Experiment gives TiO2 (rutile, P42/mnm) a mean surface energy of 2.2 J/m² (surface enthalpy).
Q: What does r2SCAN give for a (0 1 0)-oriented surface of titania-II (space group Pbcn) (terminated by 2 O over Ti)?
A: The surface energy γ is 1.1 J/m^2.

Task: estimate the r2SCAN result for the (211) surface of Fe6GeB2 (space group Immm).
Answer: surface energy γ 2.0 J/m^2

Task: estimate the r2SCAN result for the (21-31) surface of BeGaBO4 (space group R-3).
Answer: surface energy γ 1.1 J/m^2

Task: estimate the r2SCAN+rVV10 result for the (121) surface of Ba3SiO (space group Imma) (ending in 2 Ba over Ba) (remark: The ionisation energy lies outside the usual range, so it may be wrong).
Answer: surface energy γ 0.6 J/m^2

Q: What does r2SCAN+rVV10 give for a (0 1 0)-oriented surface of ZrCuSn (space group Pnma)?
A: The surface energy γ is 1.8 J/m^2.

Q: What does optB88-vdW give for a (1 0 0)-oriented surface of SrHfIr2Al (space group I-4m2) (d_slab = 8.5 Å) (remark: doubtful: it includes the strain energy of another functional's geometry)?
A: The surface energy γ is 1.7 J/m^2.

Q: What does HSE06 give for the (110) surface of Y3Au2Zn (space group P4/mmm) (5.0 Å film) (remark: doubtful: it includes the strain energy of another functional's geometry)?
A: The surface energy γ is 1.1 J/m^2.

Q: What does r2SCAN+U give for a (2 2 1)-oriented surface of LaNiB3O7 (space group Cmme) (terminated by 2 O over B)?
A: The surface energy γ is 1.0 J/m^2.

Task: estimate the r2SCAN result for the (110) surface of Zr2TaTc2C3 (space group I4/mmm).
Answer: surface energy γ 1.8 J/m^2

Task: estimate the r2SCAN result for a (10-10)-oriented surface of PrPdPb (space group P-62m).
Answer: surface energy γ 1.0 J/m^2

Q: What does HISS give for the (10-10) surface of YAuO2 (space group R-3m) (10.2 Å film) (remark: doubtful: it includes the strain energy of another functional's geometry)?
A: The surface energy γ is 2.2 J/m^2.

Task: estimate the r2SCAN result for the (11-20) surface of Ti3N2 (space group R-3c).
Answer: surface energy γ 2.7 J/m^2

Task: estimate the PBEsol result for a (01-14)-oriented surface of Y3Zr2N4 (space group P-3m1).
Answer: surface energy γ 1.3 J/m^2

Q: What does r2SCAN give for the (103) surface of MoBe4 (space group I4/mmm)?
A: The surface energy γ is 2.9 J/m^2.

Q: What does r2SCAN give for a (1 0 0)-oriented surface of ordered BeSnAs1.5P0.5 (space group C2) (terminated by a half layer of As over BeSn)?
A: The surface energy γ is 0.9 J/m^2.

Task: estimate the r2SCAN result for the (111) surface of AgScS2 (space group C2).
Answer: surface energy γ 0.4 J/m^2

Task: estimate the HISS result for the (10-10) surface of BaCu4As2 (space group R-3m) (6.0 Å film) (remark: doubtful: it includes the strain energy of another functional's geometry).
Answer: surface energy γ 1.0 J/m^2

Task: estimate the r2SCAN+rVV10 result for a (1 0 0)-oriented surface of PdSiS3 (space group C2/m) (terminated by S over S and Pd).
Answer: surface energy γ 0.2 J/m^2

Task: estimate the LDA result for a (0 1 0)-oriented surface of RbKSe5 (space group Cm) (d_slab = 16.8 Å) (remark: doubtful: it includes the strain energy of another functional's geometry).
Answer: surface energy γ 0.4 J/m^2

Task: estimate the r2SCAN+rVV10 result for a (1 0 1)-oriented surface of zinc nitride fluoride (space group I-42d).
Answer: surface energy γ 1.0 J/m^2

Q: What does r2SCAN give for a (0 1 0)-oriented surface of Ag2CdSiS4 (space group Pmn2_1) (terminated by Ag2S2 over SiS)?
A: The surface energy γ is 0.2 J/m^2.

Q: What does r2SCAN give for the (100) surface of SrHfSiO5 (space group C2/c)?
A: The surface energy γ is 0.7 J/m^2.

Q: What does r2SCAN give for the (211) surface of Hf2Ta4N3 (space group P42/mnm)?
A: The surface energy γ is 2.5 J/m^2.

Task: estimate the r2SCAN result for the (101) surface of BaAg2As2 (space group I4/mmm) (ending in half a plane of Ba over Ag).
Answer: surface energy γ 0.7 J/m^2